First-principles data

r2SCAN+rVV10, from the Fermi surface predicts that Rb4Bi4O11F (P4/mmm) has a mean plasma frequency of 2.68 eV.

r2SCAN, from the Fermi surface predicts that Y4As3Se (I4/mmm) has a mean plasma frequency of 3.81 eV.